r2SCAN+rVV10 gives WN (101̄0) (P6̄m2)/ZrO₂ (100) (P4₂/nmc), fit 4 (remark: this method failed a lab check: work of separation) a work of separation W_sep of 1.24 J m-2. r²SCAN predicts that MgHfCu2 (Fm-3m) has a Re(ε) at 633 nm of -3.4 and an imaginary part of the relative permittivity at 633 nm of 7.8.